DFT results

N on O's site next to Ti on Hf's site in HfSiO4 [I41/amd] was studied in HSE06 (remark: N_O–Ti_Hf(+5) may not be converged; the host may rearrange around N_O–Ti_Hf(+5); N_O(+5) may not be converged; the host may rearrange around N_O(+5)), where its pairing energy (E_F at the VBM, energy released on pairing) equals 0.21 eV.
Within HSE06, interstitial H next to interstitial O in diamond-cubic Ge [Fd-3m] is found to have a pairing energy (H(i)^+ + O(i)^0 → (H(i)–O(i))^+, energy released on pairing) of 1.04 eV.
The complex formed by Al incorporated on the Ga sublattice and C incorporated on the O sublattice (AlGa–CO) in beta-Ga2O3 [C2/m, No. 12] was studied in HSE06, where its pairing energy (Al(Ga)^0 + C(O)^0 → (Al(Ga)–C(O))^0, energy released on pairing) equals -0.51 eV, its pairing energy (Al(Ga)^0 + C(O)^- → (Al(Ga)–C(O))^-, energy released on pairing) equals -0.58 eV and its pairing energy (Al(Ga)^0 + C(O)^2- → (Al(Ga)–C(O))^2-, energy released on pairing) equals -0.54 eV.
Within r²SCAN, the complex formed by B on a lattice site and a Si interstitial (B(Si)–Si(i)) in Si is found to have a pairing energy (B(Si)^- + Si(i)^2+ → (B(Si)–Si(i))^+, energy released on pairing) of 1.08 eV and a pairing energy (B(Si)^- + Si(i)^0 → (B(Si)–Si(i))^-, energy released on pairing) of 0.66 eV.
The complex formed by a Ga antisite on the Zn site and a vacancy on the O sublattice (GaZn–VO) in ZnGaInO4 [P2/m, No. 10] (ordered alloy structure) was studied in r²SCAN, where its pairing energy (Ga(Zn)^+ + V(O)^2+ → (Ga(Zn)–V(O))^3+, energy released on pairing) equals -0.91 eV and its pairing energy (Ga(Zn)^+ + V(O)^0 → (Ga(Zn)–V(O))^+, energy released on pairing) equals -0.25 eV.
The complex formed by La incorporated on the Zr sublattice and Y incorporated on the Zr sublattice (LaZr–YZr) in baddeleyite (ZrO2) was studied in HSE06 (remark: the host may rearrange around La_Zr–Y_Zr(+2); the host may rearrange around La_Zr(+1); the host may rearrange around Y_Zr(+1)), where its pairing energy (La(Zr)^+ + Y(Zr)^+ → (La(Zr)–Y(Zr))^2+, energy released on pairing) equals 0.99 eV.
The complex formed by C incorporated on the O sublattice and Sr incorporated on the Hf sublattice (CO–SrHf) in monoclinic HfO2 was studied in r²SCAN (remark: the host may rearrange around C_O–Sr_Hf(+1)), where its pairing energy (C(O)^3+ + Sr(Hf)^2- → (C(O)–Sr(Hf))^+, energy released on pairing) equals 2.01 eV.
Within HSE06, the complex formed by Mg incorporated on the Al sublattice and Sr incorporated on the La sublattice (MgAl–SrLa) in rhombohedral perovskite AlLaO3 (remark: a level of Mg_Al–Sr_La may be missing) is found to have a pairing energy (Mg(Al)^0 + Sr(La)^0 → (Mg(Al)–Sr(La))^0, energy released on pairing) of 0.47 eV.
The complex formed by As incorporated on the Si sublattice and C incorporated on the O sublattice (AsSi–CO) in α-quartz SiO2 [P3221, No. 154] was studied in r²SCAN (remark: As_Si–C_O can rearrange into a lower defect), where its pairing energy (As(Si)^0 + C(O)^0 → (As(Si)–C(O))^0, energy released on pairing) equals 3.11 eV and its pairing energy (As(Si)^- + C(O)^0 → (As(Si)–C(O))^-, energy released on pairing) equals 2.29 eV.
Within HSE06, the complex formed by B incorporated on the Si sublattice and Sb incorporated on the Si sublattice (BSi–SbSi) in zinc-blende Si0.5Ge0.5 (ordered alloy structure) (remark: B_Si(-1) can rearrange into a lower defect) is found to have a pairing energy (B(Si)^- + Sb(Si)^+ → (B(Si)–Sb(Si))^0, energy released on pairing) of 0.36 eV.
Within HSE06, the complex formed by Ga incorporated on the Hf sublattice and Y incorporated on the Hf sublattice (GaHf–YHf) in ordered Hf0.5Zr0.5O2 [Pc, No. 7] (ordered alloy structure) (remark: some electrons of Ga_Hf–Y_Hf(-4) may be the host's own; the host may rearrange around Ga_Hf–Y_Hf(-4); some electrons of Ga_Hf(-3) may be the host's own; the host may rearrange around Ga_Hf(-3)) is found to have a pairing energy (Ga(Hf)^3- + Y(Hf)^- → (Ga(Hf)–Y(Hf))^4-, energy released on pairing) of -0.39 eV.
The complex formed by Ga incorporated on the Ti sublattice and Mg incorporated on the Ti sublattice (GaTi–MgTi) in rutile TiO2 was studied in HSE06 (remark: sensitive to the host's soft mode; the host may rearrange around Ga_Ti–Mg_Ti(+2)), where its pairing energy (Ga(Ti)^+ + Mg(Ti)^0 + h⁺ → (Ga(Ti)–Mg(Ti))^2+, energy released on pairing) equals 0.19 eV.
Within PBE0, the complex formed by Al incorporated on the La sublattice and an O interstitial (Al(La)–O(i)) in A-La2O3 is found to have a pairing energy (Al(La)^+ + O(i)^0 → (Al(La)–O(i))^+, energy released on pairing) of 0.32 eV, a pairing energy (Al(La)^0 + O(i)^0 → (Al(La)–O(i))^0, energy released on pairing) of -0.05 eV and a pairing energy (Al(La)^0 + O(i)^2- → (Al(La)–O(i))^2-, energy released on pairing) of 0.55 eV.
Within PBE0, the complex formed by Sb incorporated on the Sn sublattice and a vacancy on the Sn sublattice (SbSn–VSn) in rutile SnO2 [P42/mnm, No. 136] (remark: Sb_Sn–v_Sn(+1) can rearrange into a lower defect; the host may rearrange around Sb_Sn–v_Sn(+1); Sb_Sn–v_Sn can rearrange into a lower defect; v_Sn(0) can rearrange into a lower defect; the host may rearrange around v_Sn(0); v_Sn can rearrange into a lower defect) is found to have a pairing energy (Sb(Sn)^+ + V(Sn)^0 → (Sb(Sn)–V(Sn))^+, energy released on pairing) of 0.61 eV.
The complex formed by a vacancy on the Cu sublattice and H at an interstitial site (V(Cu)–H(i)) in cuprite (Cu2O) was studied in HSE06, where its pairing energy (E_F at midgap, energy released on pairing) equals 2.31 eV.
Within HSE06, the complex formed by Sc incorporated on the Ga sublattice and a Ga interstitial (Sc(Ga)–Ga(i)) in GaN (remark: Sc_Ga–Ga_i(+1) has rearranged away from the named sites) is found to have a pairing energy (Sc(Ga)^0 + Ga(i)^+ → (Sc(Ga)–Ga(i))^+, energy released on pairing) of 0.37 eV.